Calculated properties

- CsPbBr$_{2}$Cl (space group P4/mmm, No. 123): DFT (PBEsol) conventional cell volume 193.3 Å³, number of atoms in the cell 5
- HfGeSi (space group Fdd2): r2SCAN meta-GGA volume of the conventional unit cell 401.6 Å³, number of atoms in the cell 24
- RbIO3 (space group R3m): r2SCAN meta-GGA unit cell volume (hexagonal axes) 281.0 Å³, number of atoms in the cell 15, volume per atom 18.73 Å³
- Ba2Ca8ZnCd (space group I4/mmm): optB88-vdW unit cell volume 943.6 Å³, number of atoms in the cell 24
- Mo$_{5}$GeB$_{2}$H (space group I4/mcm, No. 140): r2SCAN meta-GGA cell volume V (36 atoms) 419.4 Å³, volume per atom 11.65 Å³
- ScGaAl2N4 (space group Cm): PET-MAD-S 1.6 (machine-learned potential) unit cell volume 186.1 Å³, number of formula units Z 2
- ScZrP$_{2}$ (space group R-3m, No. 166): r2SCAN meta-GGA unit-cell volume (hexagonal axes) 223.0 Å³, number of formula units Z 3
- Au2AgZn (space group P4/mmm): r2SCAN+SOC volume of the conventional unit cell 65.58 Å³, number of atoms in the cell 4
- AgV$_{2}$O$_{6}$ (space group P-1, No. 2): r2SCAN meta-GGA unit cell volume (9 atoms) 104.4 Å³, volume per atom 11.60 Å³
- CdI2-type MnI$_{2}$: LAK unit cell volume (3 atoms) 108.5 Å³
- MgSiN$_{2}$ (space group P-6m2, No. 187): DFT (PBEsol) conventional cell volume 51.82 Å³, number of atoms in the cell 4
- In$_{2}$PAs (space group R3m, No. 160): HSE03 volume of the unit cell (hexagonal axes) 652.1 Å³, number of formula units Z 6
- LiPt$_{2}$Cu (space group P-6m2, No. 187): r2SCAN meta-GGA unit-cell volume 54.68 Å³, number of atoms in the cell 4
- AsGaO$_{2}$S (space group P4mm, No. 99): r2SCAN+rVV10 unit cell volume 70.65 Å³, number of formula units Z 1
- Y2Co2CSn2 (space group C2/m): DFT (PBEsol) conventional cell volume 252.2 Å³, number of formula units Z 2, volume per atom 18.01 Å³
- Au$_{2}$ZnSnO$_{4}$ (space group P-3m1, No. 164): DFT (PBEsol) cell volume V 111.0 Å³, number of atoms in the cell 8
- HfReS$_{2}$Se$_{2}$ (space group P-3m1, No. 164): rVV10 unit cell volume 132.4 Å³, number of formula units Z 1
- La5C2Br9 (space group Pnma): r2SCAN+rVV10 unit cell volume (Z = 4) 1847 Å³, volume per atom 28.86 Å³
- Nb$_{5}$V (space group C2/m, No. 12): r2SCAN meta-GGA unit cell volume 209.5 Å³, number of atoms in the cell 12
- Hg$_{2}$ZnTe$_{3}$ (space group Imm2, No. 44): PET-OMat-S (machine-learned potential) volume of the conventional unit cell (12 atoms) 411.4 Å³
- Hg$_{3}$ScBr$_{6}$ (space group C2/m, No. 12): r2SCAN+rVV10 unit cell volume (40 atoms) 1198 Å³
- Mn6N (space group P-31m): DFT-LDA conventional cell volume (Z = 1) 66.54 Å³, volume per atom 9.506 Å³
- NaAg3ZrSe3S (space group R3m): GAM volume of the unit cell (hexagonal axes, Z = 3) 805.7 Å³
- FeTe (space group Cmme, No. 67): r2SCAN meta-GGA cell volume (8 atoms) 213.6 Å³
- Cu2ZnCl4 (space group I-42m): GFN1-xTB (tight binding) unit cell volume 329.5 Å³, number of formula units Z 2
- SrCaZr2O6 (space group I-42m): DFT (PBEsol) cell volume 267.1 Å³, number of formula units Z 2
- IrSn$_{2}$ (space group Fm-3m, No. 225): HSE06+D3 conventional cell volume 245.6 Å³, number of formula units Z 4
- Mg3Se2S (space group Cc): r2SCAN+rVV10 conventional cell volume (24 atoms) 595.2 Å³
- Ni$_{2}$Ru$_{2}$Al$_{5}$Si$_{3}$ (space group Fmm2, No. 42): r2SCAN meta-GGA volume of the conventional unit cell (48 atoms) 710.7 Å³
- Ba$_{2}$PbHf$_{3}$O$_{9}$ (space group P4/mmm, No. 123): SevenNet-0 (machine-learned potential) volume of the unit cell 220.2 Å³, number of formula units Z 1
- Sc6MnAs2 (space group P-62m): r2SCAN meta-GGA conventional cell volume 184.6 Å³, number of formula units Z 1
- Cs$_{3}$Pu$_{2}$O$_{7}$ (space group I4/mmm, No. 139): r2SCAN meta-GGA unit cell volume 451.0 Å³, number of formula units Z 2, volume per atom 18.79 Å³